First-principles data

Calculations on n-type conduction in K2Li(NH2)3 in P42/m with r2SCAN with spin–orbit coupling yield a peak thermoelectric power factor per relaxation time at room temperature of 3.0 ×10¹⁰ W/(m K² s), a peak thermoelectric power factor per relaxation time at 600 K of 8.4 ×10¹⁰ W/(m K² s) and a peak thermoelectric power factor per relaxation time at 900 K of 15 ×10¹⁰ W/(m K² s). With r2SCAN+rVV10, we obtain for tetragonal TaBO4(110) deposited on triclinic CaGe2O5(010) an interface separation energy of 1.26 J m-2, a shortest interatomic distance across the interface of 1.97 Å and a dipole-induced potential shift at the interface of 0.615 eV. With r2SCAN, we obtain for KCrP2S7 in C2 a pressure coefficient of the band gap dE_g/dP of 6.6 meV/GPa, a calculated bandgap volume deformation potential α_V of -0.12 eV, a calculated direct-gap volume deformation potential a_V of 0.32 eV, a d ln M/d ln V of 0.09 and a bulk modulus (K) of 18.2 GPa. Calculations on ZnGa7 in Pm with r2SCAN yield a magnetic moment per atom of 0.00 Bohr magnetons per atom.